Calculated properties

crystal; space group; system; functional; remark; result
a-In–Ge–Se (13 at.% In, 37 at.% Ge and 50 at.% Se); -; -; r2SCAN with HSE06's shift; a learned potential made the glass; real part of the refractive index at 1550 nm 3.883
Cd6S2Te3Se; P1; with the lattice vectors of Hg6S2Te3Se; SevenNet-l3i5+D3(BJ) (machine-learned potential); without LO-TO splitting; highest Γ-point phonon frequency 253 cm⁻¹
MgBi2Te4; R-3m; -; r2SCAN+rVV10; -; "crystal density 6.92 g cm⁻³; energy relative to competing phases 12 meV/atom; cohesive energy E_c 2.87 eV per atom"
Ru2Si3; Pbcn; (110) surface, ending in Si over Si and Si, from the bulk band edges; HSE; -; surface IP 5.03 eV
VInO4; Cmcm; holes in the valence band; HSE06 + SOC; -; "Seebeck coefficient α for a doping density of 1e+18/cm³ at 300 K 571 uV/K; Seebeck coefficient α for a doping density of 1e+19/cm³ at 300 K 375 uV/K; Seebeck coefficient α for a doping density of 1e+20/cm³ at 300 K 204 uV/K; Seebeck coefficient α for a doping density of 1e+21/cm³ at 300 K 120 uV/K"
Al5Rh2Ba; Immm; -; r²SCAN; -; "mean Bader basin volume V_Bader of Ba 26.4 Å³; mean Bader basin volume V_Bader of Rh 36.5 Å³; mean Bader basin volume V_Bader of Al 12.0 Å³"
Al2Pt2Y; I4/mmm; -; r²SCAN; -; "DOS(E_F) (with SOC) 0.51 per eV per atom; cohesive energy per atom with spin-orbit coupling (SOC) 5.51 eV per atom"
Ru3Zr5; P4/mmm; -0.75% [110] uniaxial strain; CHGNet 0.3.0 (machine-learned potential); -; lowest optical-branch frequency at the BZ center (negative for an imaginary mode) 27.56 cm⁻¹